Simulation summary

Ba2CaAg3Sn4 (space group P-4m2); r2SCAN meta-GGA; E above hull 110 meV per atom; cohesive energy (E_coh) 3.24 eV per atom; DOS at the Fermi level 0.61 per eV per atom; band-structure Sommerfeld coefficient γ_band 14.5 mJ/(mol K²); volumetric mass density 6.39 g/cm3; formation energy per atom including spin-orbit coupling -0.460 eV per atom